Simulation summary

Crystal	Symmetry	Method	Result
CaAu2O4	I41/a	r²SCAN+D3(BJ)	conventional cell volume 358.8 Å³; number of atoms in the cell 28
MgCd3Te4	P-43m	DFT-HSE06	volume of the unit cell 279.4 Å³; number of formula units Z 1
Al2InB2N5	Imm2	PET-OMat-S (machine-learned potential)	unit cell volume (Z = 2) 187.5 Å³
GaO	Imm2	CHGNet 0.3.0 (machine-learned potential)	unit cell volume (Z = 4) 127.1 Å³
1T-NiTe2	-	revPBE	unit cell volume (Z = 1) 72.21 Å³
GaY3C	Pm-3m	optB88-vdW	volume of the unit cell (Z = 1) 114.1 Å³
Zn2CuNiAg2Ti2	P-4m2	HSEsol+SOC	unit-cell volume 113.2 Å³; number of formula units Z 1
MgHgBr2	R-3m	r²SCAN+rVV10	cell volume (hexagonal axes) 346.6 Å³; number of atoms in the cell 12
SnSrNa2I6	R3	DFT-r2SCAN	unit-cell volume (hexagonal axes) 1246 Å³; number of formula units Z 3
MnMoN	P2/c	DFT-PBE	volume of the conventional unit cell (Z = 4) 132.3 Å³
V2O5	P2_1/c	r²SCAN+U	unit-cell volume 375.5 Å³; number of formula units Z 4
In2Ag2Sb	Cm	PET-OMAD-S (machine-learned potential)	cell volume V 218.7 Å³; number of atoms in the cell 10; volume per atom 21.87 Å³